{"compound": "Pb2SSe", "space_group": "P4/mmm, tetragonal", "method": "SevenNet-0 (machine-learned potential)", "volume of the unit cell [Å³]": 114.3, "number of formula units Z": 1, "volume per atom [Å³]": 28.57}
{"compound": "Mo13Nb2Ta", "space_group": "P4/mmm, tetragonal", "method": "DFT (PBEsol)", "unit cell volume (16 atoms) [Å³]": 250.8, "volume per atom [Å³]": 15.67}
{"compound": "GaInCdSe4", "space_group": "I-4, tetragonal", "method": "DFT (LDA)", "cell volume (Z = 2) [Å³]": 355.2, "volume per atom [Å³]": 25.37}
{"compound": "Nb3Ge5As", "space_group": "C2, monoclinic", "method": "hybrid DFT (HSE06)", "unit cell volume (18 atoms) [Å³]": 288.1}
{"compound": "Li3PS4", "space_group": "P63mc", "method": "r2SCAN+rVV10", "conventional cell volume (16 atoms) [Å³]": 310.7}
{"compound": "NbSiAs", "space_group": "P4/nmm", "method": "DFT (r2SCAN)", "volume of the unit cell [Å³]": 97.05, "number of formula units Z": 2, "volume per atom [Å³]": 16.17}
{"compound": "InAlPSb", "space_group": "P3m1", "method": "MACE-MPA-0 (machine-learned potential)", "volume of the conventional unit cell [Å³]": 112.4, "number of atoms in the cell": 4}
{"compound": "Ge2ReO6", "space_group": "P-31m, trigonal", "method": "DFT (r2SCAN)", "volume of the unit cell [Å³]": 88.74, "number of atoms in the cell": 9}